DFT results

LaNbO₄ (Cmc2₁, No. 36), at 300 K by r²SCAN → volumetric heat capacity at constant volume 2.39 MJ/(m³ K)